r2SCAN with spin–orbit coupling run on CrFe3Rh12 [P4/mmm] finished: bound on the energy product = 68 kJ/m³, spin magnetisation = 0.59 T